Simulation summary

| compound | space group | functional | result |
|---|---|---|---|
| MgTlAs | P4/nmm | r2SCAN | volume of the conventional unit cell (Z = 2) 153.2 Å³ |
| CaMgAg | C2/m | r2SCAN | volume of the unit cell (Z = 4) 305.4 Å³ |
| SrSi2-type BaSi2 | - | PBE | unit cell volume (Z = 4) 307.4 Å³ |
| BaGeOS2 | P212121 | r²SCAN+rVV10 | unit cell volume 487.2 Å³; number of atoms in the cell 20 |
| lutetium gold oxide (LuAuO2) | P63/mmc | HSE06 | unit cell volume 126.3 Å³; number of formula units Z 2; volume per atom 15.79 Å³ |
| BaGeO2(SO4) | P21 | r2SCAN | unit cell volume (72 atoms) 999.4 Å³; volume per atom 13.88 Å³ |
| lanthanum cobalt germanide (LaCo2Ge) | R-3m | LDA | volume of the unit cell (hexagonal axes) 202.2 Å³; number of atoms in the cell 12 |
| wolframite-type MgWO4 | - | r2SCAN | cell volume V 131.2 Å³; number of formula units Z 2 |